Calculations on Zr2ON2 in P1, no. 1 with r2SCAN meta-GGA (remark: signs depend on the cell's orientation) yield a r22 (electronic contribution) of 1.12 pm/V, a r11 (electronic contribution) of 1.26 pm/V, a r32 (electronic contribution) of -0.95 pm/V, a r43 (electronic contribution) of -0.93 pm/V, a r31 (electronic contribution) of -0.70 pm/V and a r53 (electronic contribution) of -0.69 pm/V. With r2SCAN meta-GGA, we obtain for Ga2TiO5 in P2_1, no. 4 (remark: signs depend on the cell's orientation) a r22 (electronic contribution) of -0.14 pm/V, a r43 (electronic contribution) of -0.27 pm/V, a r52 (electronic contribution) of 0.04 pm/V, a r61 (electronic contribution) of -0.25 pm/V, a r41 (electronic contribution) of 0.04 pm/V and a r12 (electronic contribution) of -0.25 pm/V. Calculations on GaAl3N4 in Pm, no. 6 with r2SCAN meta-GGA (remark: signs depend on the cell's orientation) yield a r11 (electronic contribution) of 0.36 pm/V, a r31 (electronic contribution) of 0.08 pm/V, a r21 (electronic contribution) of 0.06 pm/V, a r62 (electronic contribution) of 0.06 pm/V, a r53 (electronic contribution) of 0.08 pm/V and a r23 (electronic contribution) of 0.15 pm/V. With r2SCAN meta-GGA, we obtain for La2Cu2O2TeS in P4mm, no. 99 (remark: signs depend on the cell's orientation) a r51 (electronic contribution) of -0.17 pm/V, a r33 (electronic contribution) of 0.39 pm/V and a r13 (electronic contribution) of -0.14 pm/V. With r2SCAN meta-GGA, we obtain for BaLaAlO4 in P2_12_12_1, no. 19 (remark: signs depend on the cell's orientation) a r63 (electronic contribution) of 0.26 pm/V, a r52 (electronic contribution) of 0.26 pm/V and a r41 (electronic contribution) of 0.25 pm/V. Calculations on Au3NbTe2Se2 in Cmm2 with r²SCAN and r²SCAN+rVV10 (remark: signs depend on the cell's orientation) yield a r42 (electronic contribution) of 1.76 pm/V, a r23 (electronic contribution) of 1.68 pm/V, a r13 (electronic contribution) of -0.01 pm/V, a r33 (electronic contribution) of -1.49 pm/V and a r51 (electronic contribution) of -0.01 pm/V. With r²SCAN and r²SCAN+rVV10, we obtain for BaCa2SbAs in P4mm, no. 99 (remark: signs depend on the cell's orientation) a r51 (electronic contribution) of -2.36 pm/V, a r13 (electronic contribution) of -2.20 pm/V and a r33 (electronic contribution) of 0.79 pm/V. With r²SCAN and r²SCAN+rVV10, we obtain for Hf2Se3S3 in Pm, no. 6 (remark: signs depend on the cell's orientation) a r11 (electronic contribution) of 4.12 pm/V, a r51 (electronic contribution) of -0.87 pm/V, a r13 (electronic contribution) of -0.48 pm/V, a r62 (electronic contribution) of 0.04 pm/V, a r33 (electronic contribution) of -0.66 pm/V and a r31 (electronic contribution) of -0.49 pm/V.